DFT results

## ordered Hf1.5Ti0.5Ru [P4/mmm, tetragonal]
r2SCAN results
(ρλ)_max (worst transport axis): 27.3 ×10⁻¹⁶ Ω m²

## Nb2Ru3Ga [Cmmm, orthorhombic]
r2SCAN results
(ρλ)_max (worst transport axis): 48.2 ×10⁻¹⁶ Ω m²